Computed values

orthorhombic HfWV<sub>2</sub>Si<sub>4</sub> in No. 25; HSE06; calculated band-gap energy: 0.00 eV
rhombohedral CsYS<sub>2</sub> in No. 166; PBEsol (remark: without LO-TO splitting); ω<sub>max</sub>(Γ): 268 1/cm
C17H13BrClNO in P-1; r2SCAN+rVV10; formation energy relative to the convex hull: 227 meV atom⁻¹; cohesive energy per atom: 5.13 eV atom⁻¹; crystallographic density D<sub>x</sub>: 1.76 g/cm3
rhombohedral Y<sub>3</sub>ScO<sub>6</sub> in No. 148, Er on the Y site (ErY), at the chemical potential limit most favorable to the defect; r2SCAN with HSE06 band edges (remark: further charges may be stable); defect formation energy E^f for a mid-gap Fermi level: 0.09 eV
monoclinic C<sub>10</sub>H<sub>16</sub>N<sub>2</sub>O<sub>4</sub> in No. 14; r2SCAN+rVV10; formation energy per atom: -0.36 eV atom⁻¹
cubic La<sub>3</sub>Sb(111) surface in No. 221, 8.5 Å thin film; r2SCAN; work function: 2.83 eV
orthorhombic Sc<sub>3</sub>Bi<sub>2</sub>Se in No. 70; r2SCAN; mean Bader charge on scandium atoms: 1.56 e; mean Bader charge on bismuth atoms: -1.57 e; mean Bader charge on selenium atoms: -1.54 e
rhombohedral Sr<sub>3</sub>EuRhO<sub>6</sub>(10-11) surface in No. 167, O-terminated, with SrEu beneath; r2SCAN; work function: 2.39 eV